DFT results

formula; space group; case; functional; n(589 nm) with excitonic effects; expt.
SrSiO3; Pm-3m; -1% biaxial strain in the (001) plane; HSE06+BSE; 1.976; unstrained SrSiO3 (monoclinic): refractive index 1.599 (at 589 nm, smaller of two listed indices)
wurtzite SiC; -; +1.5% biaxial strain in the (11-20) plane, other dimensions held; HSE06+BSE; 2.754; unstrained SiC (2H, P63mc): refractive index 2.6686 (at 500 nm)